HSEsol run on C15 YFe2 (Fd-3m, no. 227) finished: Y spin magnetic moment ms = 0.69 μ_B, Fe spin magnetic moment ms = 2.92 μ_B; vs experimental value: ordered moment = 1.77 μB (cubic, for Fe, from net magnetization and neutron Y moment)